- orthorhombic CaCl2 [Pnnm]: r2SCAN, harmonic lattice vibrational entropy (r2SCAN, T = 298 K) 108.9 J/(mol K), lowest r2SCAN phonon frequency at zone-boundary points q = G/2 (negative if imaginary) 44 cm-1, max. phonon frequency at q = 0 (r2SCAN, without NAC) 250 cm-1, average phonon frequency ⟨ω⟩ calculated with r2SCAN 156 cm-1, r2SCAN ZPE 29.0 meV/atom, max. imag. phonon freq. (r2SCAN, listed as negative, 0 if none) 0 cm-1 [expt.: standard entropy 104.6 J/(mol K)]